{"compound": "Ti3VPt12", "space_group": "P4/mmm", "method": "r²SCAN with spin–orbit coupling", "V orbital moment for magnetization along the c axis [Bohr magnetons]": 0.012, "orbital moment μ_L of V for spins parallel to the a axis [Bohr magnetons]": 0.011}
{"compound": "rhombohedral PdPtSi₄", "space_group": "R3̄m, #166", "method": "optB88-vdW", "remark": "doubtful: it includes the strain energy of another functional's geometry", "E_form [eV/atom]": -0.20}
{"compound": "monoclinic hafnium trisulfide (HfS₃)", "space_group": "P2₁/m, #11", "system": "at 600 kelvin", "method": "r²SCAN+rVV10", "median heat-carrier speed in the least thermally conductive direction [km/s]": 1.5, "κ-weighted median phonon lifetime for transport along the least conductive direction [ps]": 40}
{"compound": "Cs2Au2PaTe4", "space_group": "C2/m", "method": "r²SCAN+rVV10", "hull distance [meV atom⁻¹]": 18, "cohesive energy E_c [eV/atom]": 3.81, "theoretical density [g/cc]": 7.00, "formation enthalpy with spin-orbit coupling [eV/atom]": -0.903}
{"compound": "Fm-3m Al(111) on C2/c Ta2O5(100)", "method": "r²SCAN+rVV10 with HSE06 band edges", "remark": "this method failed a lab check: a barrier's change between two metals on one substrate", "barrier height Φ_Bn [eV]": 0.343, "barrier height Φ_Bp [eV]": 4.34}
{"compound": "tetragonal InMg₂CuS₄", "space_group": "I4̄2m, #121", "method": "AMSET without the carriers' screening of phonons (r²SCAN's bands fitted to HSE06's, with spin-orbit coupling)", "POP share of the total hole scattering rate at 600 K (pure crystal) [%]": 88, "p-type power factor anisotropy at 600 K (AMSET, best-axis peak over worst-axis value at the same doping)": 1.9, "maximum p-type power factor along the best axis at 600 K from AMSET [μW/(cm K²)]": 10.6, "AMSET electrical conductivity at 600 K for a hole concentration of 10¹⁹ cm⁻³ [S/cm]": 4, "hole mobility at p = 10¹⁹ cm⁻³ and 600 K (AMSET) [cm2/V·s]": 3}
{"compound": "YbAg2", "space_group": "I4/mmm", "method": "r²SCAN", "average Bader volume per Yb atom [Å3]": 16.6, "average Bader volume per Ag atom [Å3]": 23.6}
{"compound": "monoclinic Al₃GaN₄", "space_group": "Pm, #6", "system": "N_Al, 1b lattice site, (x, y, z) = (1.0, 0.5, 0.5), growth limit where this defect forms most easily", "method": "r²SCAN with HSE06 band edges", "ΔE_f(q = +2) with the Fermi energy at the VBM [eV]": 5.61, "ΔE_f(q = +1) with the Fermi energy at the VBM [eV]": 6.75, "ΔE_f(q = 0) with the Fermi energy at the VBM [eV]": 8.98, "ΔE_f(q = -1) with the Fermi energy at the VBM [eV]": 11.75, "ΔE_f(q = -3) with the Fermi energy at the VBM [eV]": 19.36, "ΔE_f(q = -4) with the Fermi energy at the VBM [eV]": 24.65}
{"compound": "cubic Ga₁₂MnLa₄", "space_group": "Im3̄m, #229", "method": "r²SCAN", "shortest Mn–Ga distance [Å]": 2.73, "d_NN(Ga–Ga) [Å]": 2.83, "shortest La–Ga distance [Å]": 3.16}
{"compound": "TiNiAl2", "space_group": "P3m1", "system": "neutral O interstitial, 36-atom cell, from the pure elements", "method": "r²SCAN-L", "remark": "doubtful: it includes the strain energy of another functional's geometry", "formation energy E_f [eV]": -3.14}
{"compound": "rhombohedral GaIn₂TlCl₆", "space_group": "R3, #146", "method": "r²SCAN+rVV10", "conduction-band effective mass [mₑ]": 0.80}
{"compound": "Mg2Cd5Te7", "space_group": "R3m", "method": "r²SCAN", "calculated smallest valence-to-conduction band gap at the same k-point [eV]": 1.501}
{"compound": "orthorhombic Ti₂CaO₅", "space_group": "Pmmn, #59", "system": "at 300 kelvin", "method": "r²SCAN", "lattice thermal conductivity κ_L in the a direction [W/(m K)]": 8.7, "b-direction phonon thermal conductivity k_ph [W/(m K)]": 4.9, "κ_lat (c axis) [W/(m K)]": 4.4}
{"compound": "monoclinic Fe₂Ca₃Si₄O₁₄", "space_group": "C2/c, #15", "method": "r²SCAN+U shifted to the HSE06 gap", "index of refraction at 22° to the a-axis for a wavelength of 589 nm": 1.78, "n (E ∥ b, λ = 589 nm)": 1.80, "refractive index at 11° from [001] at a wavelength of 589 nm": 1.87}
{"compound": "hexagonal Ir₃La₇", "space_group": "P6₃mc, #186", "system": "neutral V_La (site 3 of 3), 40 atoms per supercell", "method": "r²SCAN", "electronic density of states near the Fermi level (within about 0.4 eV) [states/eV per atom]": 1.008}
{"compound": "monoclinic AlZn₂LiS₄", "space_group": "Pc, #7", "system": "V_S", "method": "the study of a defect in DD-RSH-CAM (with r²SCAN's lattice and size correction)", "anion vacancy donor level below the conduction band minimum (DD-RSH-CAM) [eV]": 2.68, "defect acceptor level above the VBM (DD-RSH-CAM) [eV]": 4.09, "min(E_T − E_V, E_C − E_T) for the deepest defect level in DD-RSH-CAM [eV]": 2.31}
{"compound": "cubic MgLa₃O", "space_group": "Pm3̄m, #221", "method": "r²SCAN+rVV10", "theoretical density [g/cc]": 5.72, "ΔE vs. competing phases [meV atom⁻¹]": -35, "cohesive energy E_c [eV/atom]": 4.80, "density of states at the Fermi level [per eV per atom]": 0.70}
{"compound": "tetragonal NiRu₈", "space_group": "I4/mmm, #139", "method": "GGA-PBEsol", "bulk modulus K [GPa]": 326}
{"compound": "monoclinic K₃VO₈C", "space_group": "Cm, #8", "method": "r²SCAN", "remark": "signs depend on the cell's orientation", "electronic contribution to the electro-optic coefficient r51 [pm/V]": -0.96, "electronic contribution to the electro-optic coefficient r11 [pm/V]": -1.54, "electronic contribution to the electro-optic coefficient r31 [pm/V]": -1.16, "electronic contribution to the electro-optic coefficient r13 [pm/V]": -0.97, "electronic contribution to the electro-optic coefficient r42 [pm/V]": -0.50, "electronic contribution to the electro-optic coefficient r23 [pm/V]": -0.49}
{"compound": "rhombohedral ZnAuPtSr", "space_group": "R3m, #160", "method": "HISS+SOC", "electronic density of states near the Fermi level (within about 0.2 eV) [states/eV per atom]": 0.299, "mean Fermi speed [10⁵ m/s]": 7.799}
{"compound": "V2CrCo3Ga2", "space_group": "Pn-3m", "method": "r²SCAN", "saturation magnetisation μ_0M_s [T]": 0.12, "electron spin polarisation at ε_F [%]": 90}
{"compound": "Sc2Ru3Sn5", "space_group": "I-43m", "method": "r²SCAN", "V_zz(Sc) [×10²¹ V/m²]": 1.70, "η of the EFG at Sc": 0.00, "absolute value of the nuclear quadrupole coupling constant of scandium [MHz]": 9.07, "highest Sc NQR frequency [MHz]": 1.94, "V_zz(Ru) [×10²¹ V/m²]": 8.16, "η of the EFG at Ru": 0.02}
{"compound": "Hf2NbZn2", "space_group": "C2/m", "method": "r²SCAN", "Fermi-level density of states g(E_F) in the presence of SOC [per eV per atom]": 0.69, "spin-orbit-corrected cohesive energy E_coh [eV/atom]": 4.36}
{"compound": "arsenopyrite-type rhodium diphosphide", "space_group": "P2₁/c, #14", "system": "holes in the valence band", "method": "r²SCAN with spin–orbit coupling", "remark": "The undoped crystal's own electrons and holes change the coefficient by 10 μV/K or more up to 10¹⁹ per cm³ at 600 K and up to 10¹⁹ at 900 K, and the second set's often at heavier doping and lower temperature too. Those values hang on the gap, and on giving electrons and holes the same relaxation time. r2SCAN usually makes a gap too narrow. HSE06 gives these bands a gap of 0.81 eV", "largest ratio of power factor to scattering time at 300 K [×10¹⁰ W/(m K² s)]": 21, "largest ratio of power factor to scattering time at 600 K [×10¹⁰ W/(m K² s)]": 52, "largest ratio of power factor to scattering time at 900 K [×10¹⁰ W/(m K² s)]": 83}